Calculated properties

Formula, Symmetry, System, Method, Remark, Result
MoSi2-type Au₂Al (1 0 0) surface, -, 11.7 Å thick layer, HSE06, doubtful: it includes the strain energy of another functional's geometry, surface energy 1.2 J/m²
TiTa2Mo, P4/mmm, -, r2SCAN, -, formation energy -0.1 eV per atom
Sr4PtTi3O12, P4/m, -, r2SCAN shifted to the HSE06 gap, -, refractive index at long wavelengths 2.29; electronic permittivity 5.23; refractive index at 589 nm 2.39; birefringence at long wavelengths 0.003; birefringence at 589 nm 0.000; Abbe number 17
orthorhombic Mg₃ScTe₄ (magnesium scandium telluride), No. 65, with the lattice vectors of Mg₃YTe₄, PBEsol+SOC, -, density of states within about 0.2 eV of the Fermi level 0.570 states/eV per atom
orthorhombic LaMoN₃ (lanthanum molybdenum nitride), No. 26, -1.6% uniaxial strain parallel to [010], r2SCAN, -, theoretical band gap 0.8 eV
monoclinic niobium oxide dibromide, No. 5, -, r2SCAN+rVV10, -, mean phonon frequency (Nb) 216 cm-1; mean phonon frequency (O) 388 cm-1; mean phonon frequency (Br) 131 cm-1
Hf4CoAg, P4/mmm, -, r2SCAN, the magnetic order is undecided, largest atomic moment 1.42 μB; magnetisation 0.00 T; size of the spin polarisation at Fermi level 0.00 %; lead of parallel spins over the best other order -3 meV per magnetic atom
BaMgF4, Cmc21, -, r2SCAN, -, largest Pockels coefficient 0.98 pm/V; largest n3r 3.24 pm/V; largest n3r over the permittivity along the field 0.37 pm/V